First-principles data

r2SCAN gives Sn4Pd3 [C2/m] a theoretical bandgap energy of 0.0 eV.
r2SCAN gives TaCsB2O6 [Pmn21] an energy separation ΔE to the next valence band of 0.00 eV.
r2SCAN+rVV10 predicts that 1T-Sc2CCl2 has an average volume per atom of 18 Å³ per atom.
r2SCAN predicts that GaPd4Sr2Sb3 [P-4m2] has an unscreened Drude plasma energy of 4.66 eV, a minimum Drude plasma frequency over polarization directions of 3.77 eV, a lowest plasmon frequency of 12.45 eV, a plasmonic figure of merit −ε′/ε″ at 633 nm of 0.65, an αs (opaque sample) of 38 % and a visible light transmission (VLT) through a 10 nm film of 49 %.
r2SCAN+rVV10 predicts that In2K3RbBr6 [C2/m] has a hole effective mass along a direction 25° from [10−1] of 3.2 m0, a hole effective mass along a direction 16° from [101] of 7.4 m0 and a mh* along b of 8.2 m0.
r2SCAN gives Y8CP3S3 [R-3m] an unscreened Drude plasma energy of 3.30 eV, a lowest plasmon frequency of 16.63 eV, an αs (opaque sample) of 61 %, a visible light transmission (VLT) through a 10 nm film of 65 %, a spectral width of the indefinite-permittivity range of 0.00 eV and an average interband contribution to Im(ε) in the 800–2500 nm range of 10.
r2SCAN gives Al2Ag3Mg3 [Immm] an unscreened Drude plasma energy of 7.16 eV, a minimum Drude plasma frequency over polarization directions of 6.72 eV, a lowest plasmon frequency of 10.08 eV, a plasmonic figure of merit −ε′/ε″ at 633 nm of 1.3, an αs (opaque sample) of 19 % and a visible light transmission (VLT) through a 10 nm film of 18 %.
r2SCAN with HSE06 band edges predicts that lithium on the arsenic site (Li_As) in β-LiAsSe2 (remark: further charges may be stable) has a trap level Et − Ev (+2/0) of 0.28 eV, a trap depth Ec − Et (+2/0) of 1.01 eV, a trap level Et − Ev (0/-2) of 0.87 eV and a trap depth Ec − Et (0/-2) of 0.41 eV.
PET-OMat-S (machine-learned potential) gives Ti2NiAl3 [R-3m] (on the lattice of Ti2PdAl3) (remark: without LO-TO splitting) an ω_max(Γ) of 485 1/cm.
HSE06 predicts that C16H15N3O2S [P-1] has a theoretical Eg (direct) of 2.87 eV and a theoretical energy gap including spin-orbit interaction of 2.87 eV.
r2SCAN+rVV10 shifted to the HSE06 gap predicts that C4H6AgN3 [Pna21] has a threshold energy for direct absorption of 1 per micrometer of 5.09 eV, a theoretical offset of the absorption onset above the band gap of 0.18 eV, a threshold energy for direct absorption of 10 per micrometer of 5.43 eV, a direct-transition absorption coefficient α(589 nm) of 0.00 per μm and an ideal solar cell efficiency η (thickness L = 0.5 μm, direct absorption) of 0.0 %.
HSE06 predicts that a germanium dopant on a phosphorus site (Ge_P) (next to 4 In) in GaIn5P4As2 [P-4m2] (1 in 8) (remark: doubtful: it includes the strain energy of another functional's geometry) has an energy of substitution of 1.7 eV.